First-principles data

* Ni2PdPt8 in C2/m: r2SCAN energy above hull 10 meV/atom, cohesive energy 5.42 eV/atom, states at Fermi level 0.96 per eV per atom, unenhanced Sommerfeld coefficient 24.9 mJ/(mol K²), density 18.5 g/cm³, formation energy with spin-orbit coupling -0.067 eV/atom
* CaCoB in P4/nmm: r2SCAN+rVV10 energy above hull 0.0 meV/atom, cohesive energy 4.80 eV/atom, states at Fermi level 0.18 per eV per atom, unenhanced Sommerfeld coefficient 1.26 mJ/(mol K²), density 3.59 g/cm³
* Au2ZrGe in P4/mmm: r2SCAN energy above hull 100 meV/atom, cohesive energy 4.53 eV/atom, states at Fermi level 0.30 per eV per atom, unenhanced Sommerfeld coefficient 2.80 mJ/(mol K²), density 12.62 g/cm³, formation energy with spin-orbit coupling -0.435 eV/atom
* AgAl5 in P4/mmm: r2SCAN energy above hull 28 meV/atom, cohesive energy 3.46 eV/atom, states at Fermi level 0.35 per eV per atom, unenhanced Sommerfeld coefficient 4.98 mJ/(mol K²), density 4.16 g/cm³
* Cs2TlCl4 in I4/mmm: r2SCAN+rVV10 energy above hull 50 meV/atom, cohesive energy 3.10 eV/atom, states at Fermi level 0.12 per eV per atom, unenhanced Sommerfeld coefficient 2.03 mJ/(mol K²), density 4.04 g/cm³, formation energy with spin-orbit coupling -1.774 eV/atom
* Rb2Ag2F5 in P4/mmm: r2SCAN energy above hull 17 meV/atom, cohesive energy 3.33 eV/atom, states at Fermi level 0.23 per eV per atom, unenhanced Sommerfeld coefficient 4.77 mJ/(mol K²), density 4.94 g/cm³
* ScMg2Zn in I4/mmm: r2SCAN energy above hull 12 meV/atom, cohesive energy 2.42 eV/atom, states at Fermi level 0.40 per eV per atom, unenhanced Sommerfeld coefficient 3.72 mJ/(mol K²), density 3.27 g/cm³
* Co2Ni in I4_1/amd: r2SCAN energy above hull 17 meV/atom, cohesive energy 4.71 eV/atom, states at Fermi level 0.74 per eV per atom, unenhanced Sommerfeld coefficient 5.22 mJ/(mol K²), density 9.17 g/cm³